Calculated properties

Crystal & Symmetry & Theory & Result \\
\hline
CsTi9B12Sb6 & P-31m & DFT-r2SCAN & cell volume V (28 atoms) 443.2 Å³ \\
KLi4NbO5 & P-1 & PET-OMAD-S+D3(BJ) (machine-learned potential) & cell volume V (Z = 2) 225.8 Å³ \\